Calculated properties

r²SCAN run on tetragonal LaMgPdSn2 (I-4m2) finished: cell volume = 241.2 Å³, number of formula units Z = 2, volume per atom = 24.12 Å³
r²SCAN run on tetragonal La2IrIn8 (P4/mmm) finished: cell volume = 278.2 Å³, number of formula units Z = 1, volume per atom = 25.30 Å³
PET-MAD-S 1.6+D3(BJ) (machine-learned potential) run on monoclinic Sb4Se3S3 (C2/m) finished: cell volume = 513.9 Å³, number of formula units Z = 2
GGA-PBE run on trigonal Sn3Si (P3m1) finished: cell volume = 128.5 Å³, number of formula units Z = 1, volume per atom = 32.13 Å³
r²SCAN run on monoclinic Ag3TeSe2SF (Cm) finished: cell volume (Z = 2) = 407.9 Å³
PET-OMat-S (machine-learned potential) run on monoclinic Pd8Sn3 (C2/m) finished: cell volume (22 atoms) = 367.0 Å³
r²SCAN run on rhombohedral LaZnPN (R3m) finished: cell volume (hexagonal axes, Z = 3) = 237.4 Å³, volume per atom = 19.78 Å³
r²SCAN run on Heusler ScAu2Al finished: cell volume = 281.0 Å³, number of formula units Z = 4
r²SCAN+U run on monoclinic BaMn2TiSi2O10 (P21/m) finished: cell volume = 404.8 Å³, number of atoms in the cell = 32
r²SCAN run on hexagonal Si2B2O7 (P6mm) finished: cell volume (66 atoms) = 1424 Å³
SevenNet-0 (machine-learned potential) run on tetragonal NaIn3Sb2Te2 (P-4m2) finished: cell volume (Z = 1) = 307.3 Å³
GGA-PBEsol run on monoclinic Rb2TeBr2Cl2I2 (C2/m) finished: cell volume = 642.5 Å³, number of atoms in the cell = 18
DFT-LDA run on CuAlO2 (P4/mmm) finished: cell volume (4 atoms) = 39.97 Å³
GGA-PBEsol run on tetragonal ThCu2Si2 (I4/mmm) finished: cell volume (Z = 2) = 161.6 Å³
PET-OMat-S (machine-learned potential) run on orthorhombic TiSi2O6 (C222) finished: cell volume (18 atoms) = 288.3 Å³
DFT-LDA run on trigonal GaB2Sb3 (P3m1) finished: cell volume (Z = 1) = 123.6 Å³